Simulation summary

Compound	Symmetry	Theory	Remark	Energy of CO2's fragments side by side in r2SCAN [eV]
Ca2Hg7(0001) surface	P-3m1	DFT-r2SCAN	on (0001), C nearest to Hg, O to Ca and Hg	1.66